Computed values

GeTe2 in I-42d by HSE06 + spin-orbit coupling -> intrinsic carrier concentration n_i at T = 300 K 7.4e+13 cm^-3, intrinsic carrier concentration n_i at T = 600 K 8.4e+16 cm^-3, intrinsic carrier concentration n_i at T = 900 K 1.3e+18 cm^-3
Hf5Zr3C8 in P3m1, W_Zr (site 2 of 3), 1 in 9 by TASK -> density of states within about 0.4 eV of the Fermi energy 0.250 states/eV per atom
Ni5GaSe8 in F-43m by r2SCAN -> heat of formation -0.40 eV atom⁻¹
Ni4Al in I4/m, (211) surface by r2SCAN -> γ_surf 2.48 J/m^2
Y6PdBr10 in P-1, at 600 K by r2SCAN+rVV10 -> cutoff frequency for 50% of the phonon heat transport 23 cm-1, cutoff frequency for 90% of the phonon heat transport 99 cm-1
rhombohedral cesium dichloroiodide (10-11)/tetragonal tin dioxide (100) interface by r2SCAN+rVV10 -> W_sep 0.41 J/m^2, shortest film–substrate distance 2.15 Å, interface dipole barrier 0.45 eV
C12H36Br2P4Tc in I-42m, at 1 GPa by rVV10 -> density of states within about 0.4 eV of the Fermi energy 0.056 states/eV per atom, spin polarization near E_F -82.56 %, largest single-site spin moment (m_max) 0.689 μ_B
1L-arsenene/1T-TaS2 interface by r2SCAN+rVV10 -> rigid work of separation 0.266 J/m^2, interface distance d 3.32 Å, WF of the contact 5.21 eV, ΔE_vac on adding the sheet -0.316 eV
GdBi2O4F in P4/mmm by r2SCAN -> Néel temperature 1.3 K, mean-field ordering temperature 3.2 K, Weiss temperature θ_W -5.6 K, magnon bandwidth 0.24 meV, fastest spin-wave speed 0.089 km/s, smallest spin wave velocity 0.04 km/s
CaNiO3 in I4/mcm by r2SCAN+U -> average Bader volume of Ca 11.0 Å^3, average Bader volume of Ni 7.2 Å^3, average Bader volume of O 11.3 Å^3
amorphous C65B29N6 at 2.743 g/cm³ by r2SCAN+rVV10 (remark: a learned potential made the glass) -> constant-volume specific heat (harmonic approximation, 100 K) 0.107 J/(g K), constant-volume specific heat (harmonic approximation, 150 K) 0.262 J/(g K), constant-volume specific heat (harmonic approximation, 200 K) 0.446 J/(g K), constant-volume specific heat (harmonic approximation, 250 K) 0.636 J/(g K), constant-volume specific heat (harmonic approximation, 300 K) 0.816 J/(g K), constant-volume specific heat (harmonic approximation, 400 K) 1.13 J/(g K)
Cs2KRuOF5 in I4mm by HSE06 -> calculated electronic band gap 3.33 eV
NaCu3Hf2O6 in C2/m by the study of doping limits (r2SCAN, against HSE06's band edges) -> n-type doping limit below the CBM 1.85 eV
Sr2Hf3O8 in C2/m, Cl on O's site, site 4i at 0.4 0 0.54 by r2SCAN with HSE06 band edges (remark: further charges may be stable) -> PL band width W(300 K) for hole capture by the 0 state 0.67 eV
ZrSi5Ge6 in P3m1 by PBEsol -> V/N 22.4 A^3/atom
Sr3YIn4 in P4/mmm by r2SCAN -> g(E_F) 0.55 per eV per atom